At the r2SCAN+rVV10, from the Fermi surface level, LiMo2O6 (R3) shows an average plasma frequency of 4.07 eV. According to r2SCAN+rVV10, from the Fermi surface, HgZrS₂ (C2/m) has an average plasma frequency of 2.05 eV.